Computed values

Compound, Space group, measured, Method, Remark, Result
FeSiO3, Pbca, "formation enthalpy -1195.2 kJ/mol (ferrosilite, 298.15 K)", PBE+D3, D3 may have made this false; it relaxed far from the starting structure, energy of formation -2.06 eV/atom
Al0.25In0.75As/In0.1875Al0.8125As0.25Sb0.75 (substrate: In0.875Al0.125As(001)), -, -, HSE06+SOC, -, electron barrier from the first layer into the second 1.01 eV; hole barrier from the first layer into the second -0.335 eV; calculated first layer's gap 0.766 eV; calculated second layer's gap 1.44 eV
CaLaV2O6, Pm, -, r²SCAN+U, -, mean Bader basin volume (Ca) 11.5 Å³; mean Bader basin volume (La) 17.0 Å³; mean Bader basin volume (V) 7.1 Å³; mean Bader basin volume (O) 12.0 Å³
Ti4GeN2, Cmcm, -, DFT-r2SCAN, -, colour CIELAB (L*) 77; colour CIELAB (a*) 1; colour CIELAB (b*) 7; colour CIELAB (C*) 7